Within r2SCAN, Hf2Fe3Ir (R-3m) is found to have a field gradient's asymmetry (Hf) of 0.00, a field gradient Vzz (Fe) of -4.27 ×10²¹ V/m² and a field gradient's asymmetry (Fe) of 0.23.
Within r2SCAN, Fe3InAl2 (P4/mmm) (remark: doubtful) is found to have an energy of formation of -0.02 eV/atom.
Cd2GeTe4 (I-4) was studied in PET-MAD-S 1.6 (machine-learned potential) (remark: without LO-TO splitting), where its top optical phonon equals 230 cm-1.
Within HSE06, digold sulfide (Au2S) (Pn-3m) is found to have an electronic permittivity of 6.14, a refractive index of 2.48, a birefringence of 0.000, a reflectance below the gap of 0.181 and an electronic polarisability of 11.1 Å³ per formula unit.
Sr6Au2Ga (Fmmm) was studied in r2SCAN+rVV10, where its energy above hull equals 43 meV/atom, its cohesive energy equals 2.93 eV/atom, its density equals 5.10 g/cm³ and its formation energy with spin-orbit coupling equals -0.448 eV/atom.
TaNb6Pd (Pm-3) was studied in r2SCAN, where its states at the Fermi level equals 1.50 per eV per atom.
C15 ZrCr2 (Fd-3m) was studied in HSE03, where its density of states within about 0.4 eV of the Fermi level equals 0.610 states/eV per atom.
Within r2SCAN, SrRuGa2 (R-3m) is found to have a daylight through a 10 nm film of 36 %, a width of hyperbolic range of 0.21 eV and a mean interband ε2 from 800 to 2500 nm of 32.